First-principles data

trigonal RuCo₂Ag intermetallic [No. 156] / PBE / density of electronic states g(E) within roughly 0.2 eV on either side of the Fermi level 0.970 states/eV per atom / average electron speed at the Fermi level 3.073 10⁵ m/s / spin polarization around the Fermi energy -9.16 % / largest atomic spin magnetic moment 1.738 Bohr magnetons / free-carrier plasma energy averaged over all directions 5.223 eV / free-carrier plasma energy in the ab plane 5.879 eV
RbCr2F6 [C2/c] / r²SCAN+U (remark: the magnetic order is undecided) / total magnetic moment per atom 0.00 μ_B/atom
trigonal RaNiMn₂O₆ (radium nickel manganese oxide) [No. 162] / r²SCAN (remark: the magnetic order is undecided) / total magnetic moment per atom 0.40 μ_B/atom
monoclinic LiMnSi₂O₆ [No. 15], element: Li / PBEsol+U+V (each end's U and V by linear response) / average open-circuit voltage (OCV) for full lithium removal at the PBEsol+U+V level 4.57 V
tetragonal LuRe₂B₂C [No. 139] / r²SCAN / V/N 12.6 A^3/atom
orthorhombic SmScO₃ (samarium scandium oxide) [No. 62] / PBE (remark: 4f moments left out) / total magnetic moment per atom 0.00 μ_B/atom
germanane (GeH) [No. 164], sheet, thickness of 3 layers / LDA / direction-averaged hole mass m_h (harmonic mean) 0.099 m0
monoclinic Ti₂O₃F₂·4H₂O [No. 12] / r²SCAN+rVV10 / formation enthalpy -1.93 eV per atom